First-principles data

Tc₂LaKO₆ (space group Cmmm, No. 65) | hybrid DFT (HSE06) | magnetic moment per formula unit 0.00 μB